Computed values

Ti4V2Ga3 (space group C2/m, #12) was studied in DFT (r2SCAN), where its magnetic moment equals 0.00 Bohr magnetons per atom.
Within evGW0@r2SCAN, CO2 (space group P4_2/mnm, #136) is found to have a calculated VBM–CBM gap of 11.05 eV.